First-principles data

Calculations on Pd2Pt3Ni2 (space group I4mm) with HSE (remark: doubtful: it includes the strain energy of another functional's geometry) yield a formation energy of -0.1 eV per atom.
Calculations on dicalcium aluminate (Ca2Al2O5) (space group Fmmm) with r²SCAN yield a rms displacement along one axis at 298 K (Ca) of 0.077 Å, a rms displacement along one axis at 298 K (Al) of 0.070 Å and a rms displacement along one axis at 298 K (O) of 0.076 Å.
Calculations on La4ZnSi3 (space group Pmm2) with r²SCAN yield a volume of 26 Å³ per atom.
Calculations on Cu2PdSi (space group I-4m2) with r²SCAN yield a mean Bader basin volume (Cu) of 10.8 Å³, a mean Bader basin volume (Pd) of 15.4 Å³ and a mean Bader basin volume (Si) of 12.9 Å³.
Calculations on LiBeSb (11-20) (space group P63mc) (terminated by LiBeSb over LiBeSb) with r²SCAN yield an empty surface states below conduction bottom of 0.54 eV and a tensile surface stress averaged over directions of 0.4 N/m.
With r²SCAN+SOC, we obtain for Cu2CdSnTe2S2 (space group Fmm2) (remark: The undoped crystal's own electrons and holes change the coefficient by 10 μV/K or more up to 10¹⁹ per cm³ at 300 K, up to 10²⁰ at 600 K and up to 10²⁰ at 900 K, and the second set's often at heavier doping and lower temperature too. Those values, of which some even have their sign reversed, hang on the gap, and on giving electrons and holes the same relaxation time. r2SCAN usually makes a gap too narrow. HSE06 gives these bands a gap of 0.53 eV) a undoped Seebeck coefficient with scattering by density of states (300 K) of -95 μV/K, a undoped Seebeck coefficient with scattering by density of states (600 K) of -92 μV/K and a undoped Seebeck coefficient with scattering by density of states (900 K) of -89 μV/K.
Calculations on C12H8CdN8S2 (space group P-1) with r²SCAN+rVV10 yield a hole mass (at 15° from a) of 0.93 m_e and a hole mass (at 17° from the normal to the ac plane) of 3.9 m_e.
With r²SCAN+rVV10 with HSE06 band edges, we obtain for the nitrogen self-interstitial in Sr3BiN (space group Pm-3m) a transition level above valence band (+1/0) of 0.51 eV, a transition level below conduction band (+1/0) of 0.41 eV, a transition level above valence band (0/-1) of 0.70 eV and a transition level below conduction band (0/-1) of 0.23 eV.
With r²SCAN, we obtain for the 99Ru Mössbauer spectrum of GaRuSbO6 (space group P42nm) an isomer shift against Ru metal (Ru) of -0.24 mm/s, a quadrupole coupling (Ru) of 1.42 mm/s, a field gradient Vzz (Ru) of 18.3 ×10²¹ V/m² and a field gradient's asymmetry (Ru) of 0.14.
With r²SCAN, we obtain for PdBi (space group P63/mmc) a density of 11.57 g/cm³, an energy above competing phases of -47 meV/atom, a cohesive energy of 3.49 eV/atom and a states at Fermi level of 0.42 per eV per atom. As measured, PdBi (P63/mmc) has a density of 11.88 g/cm³ (sobolevskite, X-ray density).
Calculations on Zn3Al2Te6 (space group R3) with r²SCAN+D4 (remark: doubtful: it includes the strain energy of another functional's geometry) yield a formation energy of -0.5 eV per atom.
With r²SCAN, we obtain for AgIn4Ga (space group I4/mcm) a field gradient Vzz (Ag) of -0.66 ×10²¹ V/m², a field gradient's asymmetry (Ag) of 0.00, a field gradient Vzz (In) of -0.90 ×10²¹ V/m², a field gradient's asymmetry (In) of 0.68, a quadrupole coupling size (In) of 16.7 MHz and a highest NQR line (In) of 2.68 MHz.